Calculations on SnSO4 (tin(II) sulfate) (space group Pnma) with GW (G0W0 from r2SCAN) yield a computed direct band gap of 6.72 eV, a Z factor at the valence band edge of 0.81, a Z_CBM of 0.84, a computed band gap including spin-orbit coupling of 6.52 eV and a computed lowest direct bandgap including spin-orbit interaction of 6.68 eV.
With DFT-HSE06, we obtain for Ag2TaSbO6 (space group R-3) a computed direct band gap of 3.75 eV.
With DFT-r2SCAN, we obtain for DyAlCO (space group P63mc) (remark: 4f levels left out) a computed direct band gap of 2.43 eV.
Calculations on CuHg2AlSe4 (space group I-4) with DFT-HSE06 yield a computed direct band gap of 0.83 eV.
With DFT-r2SCAN, we obtain for LiYPtSn (space group F-43m) a computed direct band gap of 1.45 eV and a computed band gap including spin-orbit coupling of 0.85 eV.
With DFT-HSE06, we obtain for GaSiTe (space group R-3m) a computed direct band gap of 1.50 eV.
With HSE06+D3, we obtain for ZnC2S2O6F6 (space group R-3) a computed direct band gap of 8.37 eV, a calculated density of 2.71 g/cm^3 and a decomposition energy ΔEd (compound minus competing phases) of 130 meV per atom.
With DFT-r2SCAN, we obtain for InAlF4 (space group C2/c) a computed direct band gap of 3.20 eV.
Calculations on LiAgRuCl6 (space group P-31c) with DFT-HSE06 yield a computed direct band gap of 1.44 eV.
Calculations on C12H19Cl2N3OPd (space group P-1) with r2SCAN+rVV10 yield a computed direct band gap of 3.00 eV.
With CAM-B3LYP, we obtain for spinel Er2CdS4 (r2SCAN-optimized structure) (remark: 4f levels left out) a computed direct band gap of 4.82 eV. As measured, Er2CdS4 (Fd-3m) has an optical gap of 1.8 eV (spinel, approximate, optical absorption).
With DFT-HSE06, we obtain for RbU(SO4)2 (space group P63/mmc) a computed direct band gap of 3.43 eV.